1. tetragonal Ti4W5 (I4/mmm, #139): hybrid DFT (HSE06) cell volume 289.9 Å³, number of formula units Z 2, volume per atom 16.11 Å³
2. tetragonal Cu2ZnZrS4 (I-42m, #121): PET-OMAD-S (machine-learned potential) conventional cell volume (Z = 2) 308.5 Å³
3. monoclinic PtRh2Se5 (C2/m, #12): r2SCAN+rVV10 cell volume (32 atoms) 625.0 Å³, volume per atom 19.53 Å³
4. cubic LaAu3O4 (Pm-3n, #223): SevenNet-0 (machine-learned potential) volume of the unit cell 239.0 Å³, number of formula units Z 2